When Ca<sub>5</sub>Ta<sub>4</sub>O<sub>15</sub> in P-3m1 is calculated with r2SCAN meta-GGA, the number of electrons in occupied 5d states per Ta atom is 2.4, the band center ε_5d − E<sub>VBM</sub> of occupied Ta states is -3.85 eV, the number of electrons in occupied 2p states per O atom is 5.1 and the band center ε_2p − E<sub>VBM</sub> of occupied O states is -2.33 eV.
We ran r²SCAN+rVV10 on C<sub>12</sub>H<sub>12</sub>B<sub>2</sub>N<sub>4</sub> in P2<sub>1</sub>/c and found that its number of electrons in occupied 2p states per C atom is 2.8, its band center ε_2p − E<sub>VBM</sub> of occupied C states is -4.91 eV, its number of electrons in occupied 1s states per H atom is 0.6, its band center ε_1s − E<sub>VBM</sub> of occupied H states is -6.49 eV, its number of electrons in occupied 2p states per B atom is 1.8 and its band center ε_2p − E<sub>VBM</sub> of occupied B states is -3.81 eV.
When half-Heusler titanium cobalt antimonide is calculated with r2SCAN meta-GGA, the number of electrons in occupied 5p states per Sb atom is 3.8 and the band center ε_5p − E<sub>VBM</sub> of occupied Sb states is -3.42 eV.
When YCu<sub>3</sub>Zn<sub>2</sub> in P6/mmm is calculated with r2SCAN meta-GGA, the number of electrons in occupied 4d states per Y atom is 2.5, the occupied Y 4d band centre relative to E<sub>F</sub> is -2.37 eV, the number of electrons in occupied 3d states per Cu atom is 9.8, the occupied Cu 3d band centre relative to E<sub>F</sub> is -3.15 eV, the number of electrons in occupied 3d states per Zn atom is 9.9 and the occupied Zn 3d band centre relative to E<sub>F</sub> is -7.61 eV.
When TiNiRhSn in F-43m is calculated with r2SCAN meta-GGA, the number of electrons in occupied 3d states per Ti atom is 2.8, the occupied Ti 3d band centre relative to E<sub>F</sub> is -2.54 eV, the number of electrons in occupied 3d states per Ni atom is 8.9, the occupied Ni 3d band centre relative to E<sub>F</sub> is -2.01 eV, the number of electrons in occupied 4d states per Rh atom is 8.5 and the occupied Rh 4d band centre relative to E<sub>F</sub> is -3.19 eV.
When GaSnSbO6 in P-31c is calculated with r2SCAN meta-GGA, the number of electrons in occupied 4s states per Ga atom is 0.5, the band center ε_4s − E<sub>VBM</sub> of occupied Ga states is -5.77 eV, the number of electrons in occupied 4p states per Ga atom is 0.7, the band center ε_4p − E<sub>VBM</sub> of occupied Ga states is -3.54 eV, the number of electrons in occupied 5s states per Sn atom is 0.7 and the band center ε_5s − E<sub>VBM</sub> of occupied Sn states is -6.72 eV.
We ran r2SCAN meta-GGA on Ca<sub>2</sub>PdAu<sub>3</sub>Ga<sub>4</sub> in P-4m2 and found that its number of electrons in occupied 4d states per Pd atom is 9.4, its occupied Pd 4d band centre relative to E<sub>F</sub> is -3.23 eV, its number of electrons in occupied 5d states per Au atom is 9.6, its occupied Au 5d band centre relative to E<sub>F</sub> is -5.33 eV, its number of electrons in occupied 4s states per Ga atom is 1.4 and its occupied Ga 4s band centre relative to E<sub>F</sub> is -6.54 eV.
We ran r²SCAN+rVV10 on C<sub>14</sub>H<sub>14</sub>MoO<sub>6</sub> in P-1 and found that its number of electrons in occupied 4d states per Mo atom is 4.9, its band center ε_4d − E<sub>VBM</sub> of occupied Mo states is -2.18 eV, its number of electrons in occupied 1s states per H atom is 0.7, its band center ε_1s − E<sub>VBM</sub> of occupied H states is -6.22 eV, its number of electrons in occupied 2p states per C atom is 2.6 and its band center ε_2p − E<sub>VBM</sub> of occupied C states is -5.55 eV.
We ran r2SCAN meta-GGA on Ca<sub>2</sub>MgIr<sub>4</sub>Ge<sub>3</sub> in P-4m2 and found that its number of electrons in occupied 5d states per Ir atom is 8.3, its occupied Ir 5d band centre relative to E<sub>F</sub> is -2.78 eV, its number of electrons in occupied 4s states per Ge atom is 1.5, its occupied Ge 4s band centre relative to E<sub>F</sub> is -9.56 eV, its number of electrons in occupied 4p states per Ge atom is 3.1 and its occupied Ge 4p band centre relative to E<sub>F</sub> is -4.09 eV.
When SrRh(PO<sub>4</sub>)<sub>2</sub> in C2/m is calculated with r2SCAN meta-GGA, the number of electrons in occupied 4d states per Rh atom is 6.9, the band center ε_4d − E<sub>VBM</sub> of occupied Rh states is -3.20 eV, the number of electrons in occupied 3p states per P atom is 1.0, the band center ε_3p − E<sub>VBM</sub> of occupied P states is -5.83 eV, the number of electrons in occupied 2p states per O atom is 5.0 and the band center ε_2p − E<sub>VBM</sub> of occupied O states is -3.75 eV.
We ran r2SCAN meta-GGA on Pt<sub>2</sub>SnSb<sub>3</sub> in Pm and found that its number of electrons in occupied 5s states per Sb atom is 1.7, its occupied Sb 5s band centre relative to E<sub>F</sub> is -9.51 eV, its number of electrons in occupied 5p states per Sb atom is 3.3 and its occupied Sb 5p band centre relative to E<sub>F</sub> is -3.37 eV.
We ran r2SCAN meta-GGA on ScZr<sub>5</sub>In<sub>2</sub> in Pbam and found that its number of electrons in occupied 5p states per In atom is 2.5 and its occupied In 5p band centre relative to E<sub>F</sub> is -2.27 eV.
When YAg<sub>5</sub>Zn<sub>7</sub> in Imm2 is calculated with r2SCAN meta-GGA, the number of electrons in occupied 4d states per Y atom is 2.5, the occupied Y 4d band centre relative to E<sub>F</sub> is -2.02 eV, the number of electrons in occupied 4d states per Ag atom is 9.8, the occupied Ag 4d band centre relative to E<sub>F</sub> is -5.29 eV, the number of electrons in occupied 3d states per Zn atom is 10 and the occupied Zn 3d band centre relative to E<sub>F</sub> is -7.52 eV.
When Zr4PtGa in P4/mcc is calculated with r2SCAN meta-GGA, the number of electrons in occupied 4d states per Zr atom is 3.0, the occupied Zr 4d band centre relative to E<sub>F</sub> is -1.36 eV, the number of electrons in occupied 5d states per Pt atom is 8.8, the occupied Pt 5d band centre relative to E<sub>F</sub> is -4.18 eV, the number of electrons in occupied 4s states per Ga atom is 1.1 and the occupied Ga 4s band centre relative to E<sub>F</sub> is -6.43 eV.
When Ba<sub>6</sub>BiSe<sub>2</sub>At<sub>3</sub> in C2/m is calculated with r²SCAN+rVV10, the number of electrons in occupied 5p states per Ba atom is 5.9, the occupied Ba 5p band centre relative to E<sub>F</sub> is -15.01 eV, the number of electrons in occupied 6s states per Bi atom is 1.8, the occupied Bi 6s band centre relative to E<sub>F</sub> is -10.61 eV, the number of electrons in occupied 6p states per Bi atom is 5.0 and the occupied Bi 6p band centre relative to E<sub>F</sub> is -2.11 eV.
We ran r²SCAN+U on BaMnPuO<sub>6</sub> in P-31c and found that its number of electrons in occupied 5f states per Pu atom is 4.7, its band center ε_5f − E<sub>VBM</sub> of occupied Pu states is -1.89 eV, its number of electrons in occupied 2p states per O atom is 4.7 and its band center ε_2p − E<sub>VBM</sub> of occupied O states is -2.66 eV.
We ran r²SCAN+rVV10 on W<sub>3</sub>(PO<sub>4</sub>)<sub>2</sub>(P<sub>2</sub>O<sub>7</sub>)<sub>3</sub> in P-3c1 and found that its number of electrons in occupied 5d states per W atom is 3.1, its band center ε_5d − E<sub>VBM</sub> of occupied W states is -6.10 eV, its number of electrons in occupied 3p states per P atom is 1.1, its band center ε_3p − E<sub>VBM</sub> of occupied P states is -5.61 eV, its number of electrons in occupied 2p states per O atom is 4.9 and its band center ε_2p − E<sub>VBM</sub> of occupied O states is -3.57 eV.
We ran r2SCAN meta-GGA on Y2MgAg3 in P-3m1 and found that its number of electrons in occupied 4d states per Y atom is 2.3, its occupied Y 4d band centre relative to E<sub>F</sub> is -1.94 eV, its number of electrons in occupied 4d states per Ag atom is 9.8 and its occupied Ag 4d band centre relative to E<sub>F</sub> is -5.22 eV.
We ran r²SCAN+rVV10 on SrMgBiI in R-3m and found that its number of electrons in occupied 6s states per Bi atom is 1.8, its band center ε_6s − E<sub>VBM</sub> of occupied Bi states is -10.22 eV, its number of electrons in occupied 6p states per Bi atom is 5.0, its band center ε_6p − E<sub>VBM</sub> of occupied Bi states is -1.62 eV, its number of electrons in occupied 5p states per I atom is 5.7 and its band center ε_5p − E<sub>VBM</sub> of occupied I states is -2.84 eV.
We ran r²SCAN+U+rVV10 on CdMnI<sub>4</sub> in C2/m and found that its number of electrons in occupied 4d states per Cd atom is 10, its band center ε_4d − E<sub>VBM</sub> of occupied Cd states is -7.98 eV, its number of electrons in occupied 3d states per Mn atom is 5.3, its band center ε_3d − E<sub>VBM</sub> of occupied Mn states is -3.84 eV, its number of electrons in occupied 5p states per I atom is 5.5 and its band center ε_5p − E<sub>VBM</sub> of occupied I states is -1.81 eV.
We ran r2SCAN meta-GGA on La2RhPd3In2 in P3m1 and found that its number of electrons in occupied 5d states per La atom is 2.1, its occupied La 5d band centre relative to E<sub>F</sub> is -2.36 eV, its number of electrons in occupied 4f states per La atom is 0.2, its occupied La 4f band centre relative to E<sub>F</sub> is -2.13 eV, its number of electrons in occupied 4d states per Rh atom is 8.4 and its occupied Rh 4d band centre relative to E<sub>F</sub> is -1.99 eV.
When BaMgCuGa in R3m is calculated with r2SCAN meta-GGA, the number of electrons in occupied 5p states per Ba atom is 6.0, the occupied Ba 5p band centre relative to E<sub>F</sub> is -14.25 eV, the number of electrons in occupied 3d states per Cu atom is 9.8, the occupied Cu 3d band centre relative to E<sub>F</sub> is -3.12 eV, the number of electrons in occupied 4s states per Ga atom is 1.6 and the occupied Ga 4s band centre relative to E<sub>F</sub> is -6.21 eV.
We ran r²SCAN+rVV10 on Na<sub>3</sub>Tb<sub>2</sub>ScTe<sub>6</sub> in C2/m and found that its number of electrons in occupied 5d states per Tb atom is 1.9, its number of electrons in occupied 3d states per Sc atom is 1.6, its band center ε_3d − E<sub>VBM</sub> of occupied Sc states is -2.04 eV, its number of electrons in occupied 5s states per Te atom is 1.7, its band center ε_5s − E<sub>VBM</sub> of occupied Te states is -10.41 eV and its number of electrons in occupied 5p states per Te atom is 4.8.
We ran r2SCAN meta-GGA on LaRu<sub>2</sub>IrB<sub>2</sub> in Cmmm and found that its number of electrons in occupied 5d states per La atom is 2.1, its occupied La 5d band centre relative to E<sub>F</sub> is -2.84 eV, its number of electrons in occupied 4f states per La atom is 0.3, its occupied La 4f band centre relative to E<sub>F</sub> is -1.64 eV, its number of electrons in occupied 5d states per Ir atom is 7.8 and its occupied Ir 5d band centre relative to E<sub>F</sub> is -3.25 eV.